{"compound": "MoS2(0001) [P63/mmc]/Ge3N4(10-10) [P31c] stack", "method": "r2SCAN+rVV10", "interfacial work of separation [J m-2]": 0.55, "shortest nearest-neighbor distance across the interface [Å]": 2.41, "interfacial dipole shift [eV]": -0.84}
{"compound": "InSiSe3", "space_group": "R-3", "method": "HSE06+D3", "theoretical band gap [eV]": 1.7}
{"compound": "carbon ditelluride", "space_group": "P42/mnm", "method": "rVV10", "theoretical band gap [eV]": 0.4}
{"compound": "Li3BaSr2BiSb2", "space_group": "Amm2", "method": "r2SCAN+rVV10", "unsigned quadrupole coupling constant (QCC) of Sr [MHz]": 40.1, "maximum strontium nuclear quadrupole resonance (NQR) frequency [MHz]": 6.68, "electric field gradient Vzz at Bi [×10²¹ V/m²]": -3.66, "bismuth electric field gradient (EFG) asymmetry parameter": 0.78, "unsigned quadrupole coupling constant (QCC) of Bi [MHz]": 37.4, "maximum bismuth nuclear quadrupole resonance (NQR) frequency [MHz]": 5.91}